* Ca$_2$Zn$_{15}$Al$_2$ (R$\bar{3}$m), (10$\bar{1}$1) slab: r2SCAN ΔE$_{ads}$ of undissociated N$_2$ at the r²SCAN level -0.27 eV
* ScIr2Si2 (P4/nmm): r2SCAN Ir–Si nearest-neighbor distance 2.31 angstrom, Sc–Ir nearest-neighbor distance 3.06 angstrom
* Y$_3$Mg$_2$Sn (P$\bar{3}$m1): r2SCAN elastic stiffness constant C$_{11}$ 111 GPa, elastic stiffness constant C$_{12}$ 32.6 GPa, elastic stiffness constant C$_{13}$ 17.5 GPa, elastic stiffness constant C$_{33}$ 119 GPa, elastic stiffness constant C$_{44}$ 26.3 GPa, elastic stiffness constant C$_{14}$ 18.8 GPa
* PtPd$_2$Ag$_6$ (C2/m): LDA theoretical bandgap 0.00 eV
* AsI3 (P-31m): HSE06 theoretical direct band gap 2.58 eV, theoretical E$_g$^SOC 2.13 eV, theoretical smallest same-k valence-to-conduction gap with SOC 2.18 eV [experiment: AsI3 (R-3): band gap 2.31 eV (90 K, indirect, optical absorption)]
* ordered Hg$_{0.5}$Cd$_{0.5}$Se (P3m1), conduction-band electrons: r2SCAN + spin-orbit coupling (remark: The undoped crystal's own electrons and holes change the coefficient by 10 μV/K or more up to 10¹⁸ per cm³ at 600 K and up to 10¹⁹ at 900 K, and the second set's often at heavier doping and lower temperature too. Those values hang on the gap, and on giving electrons and holes the same relaxation time. r2SCAN usually makes a gap too narrow. HSE06 gives these bands a gap of 0.47 eV) thermopower at 600 K for a doping level of 1e+18 cm⁻³ -104 uV/K, thermopower at 600 K for a doping level of 1e+19 cm⁻³ -78 uV/K
* C$_{10}$H$_{26}$O$_6$P$_2$Sn (P$\bar{1}$), conduction-band electrons: r2SCAN + spin-orbit coupling thermopower at 300 K for a doping level of 1e+18 cm⁻³ -663 uV/K, thermopower at 300 K for a doping level of 1e+19 cm⁻³ -465 uV/K, thermopower at 300 K for a doping level of 1e+20 cm⁻³ -273 uV/K, thermopower at 300 K for a doping level of 1e+21 cm⁻³ -95 uV/K
* Zn$_2$(SeO$_3$)F$_2$ (Pnma): r2SCAN Zn 3d electron count per atom (filled states) 10, mean energy of the filled zinc 3d states measured from the valence band edge -3.88 eV, Se 4p electron count per atom (filled states) 2.1, mean energy of the filled selenium 4p states measured from the valence band edge -4.76 eV, O 2p electron count per atom (filled states) 5.0, mean energy of the filled oxygen 2p states measured from the valence band edge -2.89 eV